crystal	symmetry	functional	energy above hull (E_hull) [meV/atom]	atomization energy per atom [eV atom⁻¹]	density of states at the Fermi level [per eV per atom]	Sommerfeld constant without mass enhancement [mJ/(mol K²)]	mass density [g/cm^3]	spin-orbit-corrected formation energy per atom [eV atom⁻¹]
Hf4InGeN2	P-6m2	r2SCAN	90	6.32	0.36	6.80	12.09	-1.160